1. HfZr2S6 (space group C2/m): HSE06 (remark: doubtful: it includes the strain energy of another functional's geometry) enthalpy of mixing ΔH_mix from the C2/m end members ZrS2 and HfS2 1.446 meV/atom